DFT results

DFT-r2SCAN gives In3ZrSiTe (space group No. 129) a magnetic moment of 0.00 μB per atom.